Calculated properties

According to r2SCAN+rVV10+SOC, TaW3 in Immm has a unit cell volume (Z = 2) of 129.7 Å³.